DFT results

compound & method & maximum altermagnetic splitting ΔE$_{max}$ [eV] & average AM spin splitting [eV] & energy by which the lowest altermagnetic ordering is favored over its best non-AM competitor [meV per magnetic atom] \\
\hline
NiAs-type MnO & r2SCAN+U & 0.76 & 0.100 & 2.4 \\